hexagonal YGaO3 (space group P63cm) by a photodiode's simulation (drift-diffusion, with HSE06's gap and AMSET on r2SCAN's bands) → photodiode 3 dB bandwidth 20.71 GHz, bandwidth-efficiency product 20.71 GHz, saturation current density J_sat 3476.0 A/cm², quantum efficiency at a wavelength of 213 nm 100 %
trigonal LiSrLaF6 (space group P3), wavelength: 193, thickness: 1000, diameter: 30, bias: 2, gap: HSE06, bands: hse06 by a photodiode's simulation (drift-diffusion, with HSE06's gap and carriers and r2SCAN's spectrum) (remark: for evenly absorbed light, since the calculation absorbs none) → photodiode 3 dB bandwidth 0.65 GHz, saturation current density J_sat 566.7 A/cm²
tetragonal CaCeP2 (space group I41/amd), wavelength: 850, thickness: 1500, diameter: 20, bias: 2, gap: HSE06, bands: hse06 by a photodiode's simulation (drift-diffusion, with HSE06's gap and carriers and r2SCAN's spectrum) → photodiode 3 dB bandwidth 3.07 GHz, quantum efficiency at a wavelength of 850 nm 100 %, bandwidth-efficiency product 3.07 GHz, saturation current density J_sat 363.7 A/cm²